Calculations on Cs₂MnCl₂F₂ [I4/mmm, #139] with HSE06 yield a largest sphere-integrated Mn moment magnitude of 4.42 Bohr magnetons.
With HSE06, we obtain for thallium cobalt trichloride [P6₃/mmc, #194] a largest sphere-integrated Co moment magnitude of 2.67 Bohr magnetons.
With HSE06, we obtain for RbNaPdAs [P2₁/m, #11] a largest sphere-integrated Pd moment magnitude of 0.17 Bohr magnetons and a largest sphere-integrated As moment magnitude of 0.14 Bohr magnetons.
With HSE06, we obtain for BaNiFeF7 [Cc] a largest sphere-integrated Fe moment magnitude of 4.06 Bohr magnetons, a largest sphere-integrated Ni moment magnitude of 1.74 Bohr magnetons and a largest sphere-integrated F moment magnitude of 0.12 Bohr magnetons.
With HSE06, we obtain for TlRhVCl₆ [P312, #149] a largest sphere-integrated V moment magnitude of 2.46 Bohr magnetons.
With HSE06, we obtain for Sr4Ca4Co5Fe3O24 [P1] a largest sphere-integrated Fe moment magnitude of 3.41 Bohr magnetons, a largest sphere-integrated Co moment magnitude of 2.77 Bohr magnetons and a largest sphere-integrated O moment magnitude of 0.22 Bohr magnetons.
Calculations on InSnVF6 [P1] with HSE06 yield a largest sphere-integrated V moment magnitude of 1.50 Bohr magnetons.
With HSE06, we obtain for Nb₂F₁₃ [P-1, #2] a largest sphere-integrated F moment magnitude of 0.61 Bohr magnetons.
Calculations on Cu₂Cl₃ [Cc, #9] with HSE06 yield a largest sphere-integrated Cu moment magnitude of 0.39 Bohr magnetons and a largest sphere-integrated Cl moment magnitude of 0.10 Bohr magnetons.
Calculations on BaSrNiWO₆ [F-43m, #216] with HSE06 yield a largest sphere-integrated Ni moment magnitude of 1.74 Bohr magnetons.
With HSE06, we obtain for Sr3FeTc2O9 [P-3m1] a largest sphere-integrated Fe moment magnitude of 3.99 Bohr magnetons and a largest sphere-integrated Tc moment magnitude of 1.28 Bohr magnetons.
Calculations on NaCd₂MnBr₈ [P2/m, #10] with HSE06 yield a largest sphere-integrated Mn moment magnitude of 4.00 Bohr magnetons.
Calculations on RuIrF₆ [R-3, #148] with HSE06 yield a largest sphere-integrated Ru moment magnitude of 0.66 Bohr magnetons.
Calculations on Ti8O15 [P1] with HSE06 yield a largest sphere-integrated Ti moment magnitude of 0.61 Bohr magnetons.
With HSE06, we obtain for Li₄GdUO₆ [C2, #5] a largest sphere-integrated Gd moment magnitude of 6.86 Bohr magnetons and a largest sphere-integrated U moment magnitude of 0.87 Bohr magnetons.
With HSE06, we obtain for Mn₃Cr₂Nb(PO₄)₆ [P1, #1] a largest sphere-integrated Mn moment magnitude of 4.14 Bohr magnetons and a largest sphere-integrated Cr moment magnitude of 2.52 Bohr magnetons.
With HSE06, we obtain for Rb₂WSCl₅ [I4mm, #107] a largest sphere-integrated W moment magnitude of 0.58 Bohr magnetons.
With HSE06, we obtain for Mo4(P4O13)(PO4)(P2O7) [P-1] a largest sphere-integrated Mo moment magnitude of 1.68 Bohr magnetons.
Calculations on CsFeBP₂O₈(OH) [P2₁/c, #14] with HSE06 yield a largest sphere-integrated Fe moment magnitude of 4.07 Bohr magnetons.
With HSE06, we obtain for Sr₂NiPaO₆ [C2/m, #12] a largest sphere-integrated Ni moment magnitude of 0.92 Bohr magnetons.
Calculations on Ni2ScGeO6 [P1] with HSE06 yield a largest sphere-integrated Ni moment magnitude of 1.67 Bohr magnetons.
With HSE06, we obtain for Cu2Fe3Nb(PO4)6 [P1] a largest sphere-integrated Fe moment magnitude of 4.05 Bohr magnetons and a largest sphere-integrated Cu moment magnitude of 0.81 Bohr magnetons.
With HSE06, we obtain for Tl₂CuCl₃F [Cmmm, #65] a largest sphere-integrated Cu moment magnitude of 0.75 Bohr magnetons.
With HSE06, we obtain for Ra₃Y₂Cu₂PtO₁₀ [C2/m, #12] a largest sphere-integrated Cu moment magnitude of 0.69 Bohr magnetons.
Calculations on ZnMnBr₄ [R-3m, #166] with HSE06 yield a largest sphere-integrated Mn moment magnitude of 4.54 Bohr magnetons.
With HSE06, we obtain for K₅IrO₆ [C2/m, #12] a largest sphere-integrated Ir moment magnitude of 0.80 Bohr magnetons and a largest sphere-integrated O moment magnitude of 0.23 Bohr magnetons.
With HSE06, we obtain for MnPtSnO₆ [P4₂nm, #102] a largest sphere-integrated Mn moment magnitude of 2.65 Bohr magnetons.
Calculations on VWO₄ [Pbcn, #60] with HSE06 yield a largest sphere-integrated W moment magnitude of 0.46 Bohr magnetons.
With HSE06, we obtain for Eu₂MnSbO₇ [Imma, #74] a largest sphere-integrated Eu moment magnitude of 5.89 Bohr magnetons and a largest sphere-integrated Mn moment magnitude of 3.39 Bohr magnetons.
Calculations on cubic double perovskite Cs₂AgFeBr₆ with HSE06 yield a largest sphere-integrated Fe moment magnitude of 4.03 Bohr magnetons.
Calculations on Ag₃Zn₄F₁₂ [Im-3, #204] with HSE06 yield a largest sphere-integrated Ag moment magnitude of 0.23 Bohr magnetons.
Calculations on TiNbO4 [I41md] with HSE06 yield a largest sphere-integrated Ti moment magnitude of 0.66 Bohr magnetons.